Computed values

In2Cu2TeS3 [C2, #5], neutral point defect V_S
functional: r2SCAN
ΔM_tot per vacancy: 0.00 μ_B

Pd6InBBi [F-43m, #216]
functional: PBEsol
total magnetic moment per atom: 0.0 μ_B/atom

C9H7ClN2O2 [P-1, #2]
functional: r²SCAN+rVV10
hull distance: 522 meV atom⁻¹
atomization energy per atom: 4.85 eV atom⁻¹
density: 1.58 g/cm³

CsCl-type InRh, under biaxial strain of -0.8% in the (110) plane
functional: LDA
computed VBM–CBM gap: 0.0 eV

Sr2Sn(100) (Pnma) grown on Ta3N5(110) (Cmcm)
functional: r²SCAN+rVV10
work of separation: 1.23 J/m²
minimum atom–atom distance between film and substrate: 2.55 Å
interface dipole potential: -1.79 eV

BaCu2In5 [Immm]
functional: r2SCAN
ε_2 at 0.5 eV excluding the intraband (Drude) term: 57
ε_2 at 0.75 eV excluding the intraband (Drude) term: 52
ε_2 at 1 eV excluding the intraband (Drude) term: 42
ε_2 at 1.25 eV excluding the intraband (Drude) term: 45
ε_2 at 1.5 eV excluding the intraband (Drude) term: 43
ε_2 at 2 eV excluding the intraband (Drude) term: 28

amorphous Nb36Ti36Ta28 oxide
functional: r²SCAN+rVV10
remark: a learned potential made the glass
density: 5.13 g/cm³

Mg2Li2P3O9N [P213, #198], point defect H_i, Δμ at the growth limit of lowest defect ΔH_f
functional: r²SCAN with HSE06 band edges
defect formation energy at the valence band maximum (q = +1): -2.04 eV
defect formation energy at the valence band maximum (q = -1): 6.42 eV

RbCsTeF6 [P3, #143]
functional: r²SCAN shifted to the HSE06 gap
direct absorption onset at α = 1 μm⁻¹: 6.23 eV
computed offset of the absorption onset above the band gap: 0.01 eV
direct absorption onset at α = 10 μm⁻¹: 6.24 eV
589 nm absorption coefficient due to k-conserving transitions: 0.00 per μm
ideal PCE at 0.5 μm absorber thickness (direct transitions only): 0.0 %

BaZnO2 (barium zinc oxide) [P3121, #152]
functional: GW (G0W0@r²SCAN)
computed VBM–CBM gap: 4.4 eV

Y6IrI10 [P-1]
functional: r²SCAN+rVV10
band gap pressure coefficient: -35.7 meV/GPa
computed change in band gap per unit volumetric strain: 0.75 eV
computed logarithmic volume derivative of the minimum direct bandgap: 0.78 eV
d ln M/d ln V: 0.25
incompressibility K: 21.1 GPa

MnAl(001) (P4/mmm) grown on HoTe(100) (Fm-3m)
functional: r²SCAN+rVV10
work of separation: 1.59 J/m²
minimum atom–atom distance between film and substrate: 2.64 Å

ZnCu2GeTe3S [Cm, #8], point defect Te_S, Δμ at the growth limit of lowest defect ΔH_f
functional: r²SCAN+rVV10 with HSE06 band edges
remark: Its formation energy is below zero at every Fermi level, so either the crystal takes up this defect in bulk, or a competing phase that would limit it isn't listed
defect formation energy at the valence band maximum (q = 0): -0.22 eV

antiperovskite SnCa3O [Pm-3m, #221], (100) surface, terminated by half a plane of Ca2O, with CaSn beneath
functional: r2SCAN
remark: The ionisation energy lies outside the usual range, so it may be wrong
surface energy per unit area: 1.1 J/m²

RhZn13 [C2/m]
functional: r2SCAN
reflectivity (450 nm): 69 %
reflectivity (550 nm): 68 %
reflectivity (633 nm): 66 %
reflectivity (650 nm): 66 %

SrLu2O4 [I41/amd], Cl substituting for O, 1 in 16
functional: r2SCAN
energy of substitution: 4.1 eV

ZrCl2I2 [P2/c, #13], neutral point defect Cu_i, supercell size: 30 atoms, reference: pure elements
functional: LDA
remark: doubtful: it includes the strain energy of another functional's geometry
defect formation energy: 1.2 eV

Mg9V10O24 [P-1]
functional: r²SCAN+U
hull distance: 87 meV atom⁻¹
density: 4.07 g/cm³

IrCaSi2P [I4mm, #107]
functional: PBEsol
bulk elastic modulus: 121 GPa

BaIrAs2 [Cmcm]
functional: r2SCAN
density: 8.66 g/cm³

Nb3SI4Br3 [P3m1, #156]
functional: r²SCAN+rVV10
volume per atom: 29 Å³ per atom

Y3CuGa2 [Pnma]
functional: r2SCAN
density of electronic states at ε_F: 0.67 per eV per atom

Y-Zn-Ga compound YZnGa [P63/mmc, #194], (10-10) surface, ZnGa-terminated, with 2 Y beneath
functional: r2SCAN
surface energy per unit area: 1.7 J/m²

MgCaPO4F [C2/c, #15], shear strain of +3.38% between the [100] and [010] directions
functional: r2SCAN
minimum optical phonon frequency ω_min at the Γ point (imaginary modes negative): 63.86 cm⁻¹
relative permittivity ε_r (electronic contribution, averaged over directions): 2.623
directionally averaged long-wavelength refractive index: 1.619
observed: unstrained MgCaPO4F (isokite, C2/c): refractive index 1.594 (at 589 nm, monoclinic)

Sr2(OH)2IBr [Cm]
functional: r2SCAN
Br quadrupolar coupling magnitude: 15.4 MHz
position of the highest-frequency peak in the bromine NQR spectrum: 7.82 MHz

Ni2PtSe4 (nickel platinum selenide) [Fd-3m, #227]
functional: r2SCAN
mean Bader atomic volume of nickel: 10.7 Å³
mean Bader atomic volume of platinum: 23.9 Å³
mean Bader atomic volume of selenium: 21.3 Å³

Ca2SnSe3 (calcium tin selenide) [C2/c, #15], point defect H_i
functional: the study of a defect (r²SCAN, against HSE06's band edges)
E_form (mid-gap Fermi level, growth conditions favoring the defect): 1.67 eV

Sc3MnC4 (scandium manganese carbide) [Immm, #71], double counting: fixed, bands: pbesol, kelvin: 600
functional: PBEsol+DMFT at 600 K with a fixed double counting
proportion of states on the magnetic ions at the poorer edge of the DMFT band gap, defined as 0 if the gap is absent or set by a broad band: 0.00 %

Tb4Na5Si4O16F [I-4, #82], T = 300 K
functional: r2SCAN
100 × F_cubic/F_harmonic at classical thermal displacements: 14
percent of heat-carrying phonon scattering due to four-phonon processes: 17
coherence contribution to lattice thermal conductivity in percent: 31

zinc-blende SiGe [F-43m, #216], P_Si-F_i pair, long-range-ordered alloy
functional: HSE06
remark: P_Si–F_i(+2) can rearrange into a lower defect
metastable (2+/1+) double donor level above the valence band: 0.34 eV
metastable (2+/1+) double donor level below the conduction band: 0.76 eV

Al4AsBi3 [Pmm2, #25]
functional: PBEsol+D3(BJ)
remark: doubtful: it includes the strain energy of another functional's geometry
ΔE_f: 0.1 eV atom⁻¹

Y3AgO6 (yttrium silver oxide) [P-1, #2]
functional: r2SCAN
hull distance: 0.0 meV atom⁻¹
atomization energy per atom: 6.18 eV atom⁻¹
density: 5.79 g/cm³